Calculated properties

Crystal & Symmetry & Functional & Result \\
\hline
rhombohedral Sn2SeS3 & R-3m, #166 & DD-r2SCANH & calculated band gap 1.92 eV \\
orthorhombic Al2Ga & Pnma, #62 & DFT (r2SCAN) & wavelength at the reflectance minimum 740 nm; reflectance R(λ_dip) 88 % \\
rhombohedral Y8CAs3Se4 & R-3m, #166 & DFT (r2SCAN) & minimum Y–C interatomic distance 2.61 angstrom; minimum Y–As interatomic distance 2.82 angstrom; minimum Y–Se interatomic distance 2.91 angstrom \\
Mn4Fe3Al2 & P-1 & DFT (r2SCAN) & calculated band gap 0.00 eV \\
cubic CmPt2 & Fd-3m, #227 & DFT (r2SCAN) & imaginary part of the interband dielectric function at 3 eV 22; imaginary part of the interband dielectric function at 5 eV 7.3 \\
cubic PdNi5S8 & F-43m, #216 & DFT (r2SCAN) & Pd-site V_zz 0.00 ×10²¹ V/m² \\
Ni7Ge2Si & I4/mmm & DFT (r2SCAN) & imaginary part of the interband dielectric function at 0.5 eV 73; imaginary part of the interband dielectric function at 0.75 eV 55; imaginary part of the interband dielectric function at 1 eV 43; imaginary part of the interband dielectric function at 1.25 eV 40; imaginary part of the interband dielectric function at 1.5 eV 32; imaginary part of the interband dielectric function at 2 eV 17 \\
BaPdSn3 & I4mm & DFT (r2SCAN) & total DOS at the Fermi energy calculated with SOC 0.34 per eV per atom \\